We ran r2SCAN on Nb₂TaTi₆ (Ibam) and found that its unit-cell volume (Z = 4) is 637.2 Å³.